First-principles data

r2SCAN gives Ca2Ga2O2Se3 [P-3m1] a mean screening shift of the Se 3d5/2 core level of 0.59 eV.